Simulation summary

crystal, space group, functional, result
C1 Si5, No. 156, optPBE-vdW, volume of the conventional unit cell 103.2 Å³; number of formula units Z 1; volume per atom 17.20 Å³
Mg2ZrO4, Imma, MACE-MPA-0 (machine-learned potential), volume of the conventional unit cell 342.3 Å³; number of formula units Z 4
Au1 In1 Se2, No. 121, r2SCAN, volume of the conventional unit cell (Z = 4) 462.9 Å³
Ir1 O6 Sm2, No. 88, r2SCAN, volume of the conventional unit cell 1983 Å³; number of atoms in the cell 144
Cl3 I4 Sb3 Te1, No. 156, vdW-DF3-opt2, volume of the conventional unit cell (11 atoms) 398.2 Å³
Pd1 Sn1, No. 194, r2SCAN, volume of the conventional unit cell (Z = 2) 80.48 Å³; volume per atom 20.12 Å³
Co3 Rh1, No. 187, PBEsol, volume of the conventional unit cell (Z = 1) 46.05 Å³
BiSeI, P21/m, r²SCAN+rVV10, volume of the conventional unit cell (Z = 2) 215.7 Å³
Ca2Sb2O2Se3, C2/m, SCAN, volume of the conventional unit cell (18 atoms) 394.3 Å³
C1 N1 Nb1 Ta1, No. 5, SevenNet-l3i5 (machine-learned potential), volume of the conventional unit cell 364.2 Å³; number of formula units Z 8
As3 Ba1 Mo4, No. 123, r2SCAN, volume of the conventional unit cell (Z = 1) 162.8 Å³
cubic perovskite BaNbO3, Pm-3m, LDA, volume of the conventional unit cell (5 atoms) 66.54 Å³
fluorite HfH2, No. 225, MACE-MPA-0 (machine-learned potential), volume of the conventional unit cell 105.1 Å³; number of atoms in the cell 12
ordered CaSe0.25Te0.75, No. 65, WC, volume of the conventional unit cell 476.6 Å³; number of atoms in the cell 16
Fe3 Mn1 P4, No. 25, LDA, volume of the conventional unit cell 85.45 Å³; number of formula units Z 1
CsThS2F, P21/m, HSE06, volume of the conventional unit cell 320.5 Å³; number of atoms in the cell 10